Simulation summary

r2SCAN+U predicts that BaPbCr<sub>2</sub>O<sub>5</sub> [P4/nmm] has a magnetic moment of 0.00 μB per formula unit.
r²SCAN gives CsKMnF<sub>2</sub>Cl<sub>4</sub> [I-4m2] (remark: another spin order may be lower) a magnetic moment of 3.00 μB per formula unit.
r²SCAN gives Pd<sub>48</sub>GaP<sub>15</sub> [Cm] a magnetic moment per formula unit of 0.00 μB.
HSE predicts that KMnF<sub>2</sub>Cl<sub>2</sub> [P4/mmm] has a total spin moment of 4.00 μB/formula unit.
r²SCAN predicts that Ba<sub>2</sub>AuBi<sub>6</sub> [Fm-3m] has a magnetic moment per formula unit of 0.00 μB.
r²SCAN gives Rb<sub>2</sub>NaAg<sub>2</sub>O<sub>4</sub> [Cmcm] a magnetic moment per formula unit of 0.00 μB.
r²SCAN predicts that RbBaBiHfO6 [F-43m] has a net moment per formula unit of 0.00 μB.
r²SCAN gives RuCoAg<sub>2</sub> [Fm-3m] (remark: another spin order may be lower) a magnetic moment of 3.83 μB per formula unit.